DFT results

When Nb on the Ti site in Ba3TiS5 (space group I4/mcm) is calculated with r2SCAN+rVV10 with HSE06 band edges (remark: further charges may be stable), the transition level above valence band (+1/0) is 1.55 eV and the transition level below conduction band (+1/0) is 0.65 eV.